Calculated properties

| crystal | space group | functional | unit cell volume [Å³] | number of formula units Z |
|---|---|---|---|---|
| GeSiO2S2 | C2 | SevenNet-l3i5 (machine-learned potential) | 471.4 | 4 |
| Nb2V4C3S3 | C2/c | DFT-r2SCAN | 589.4 | 4 |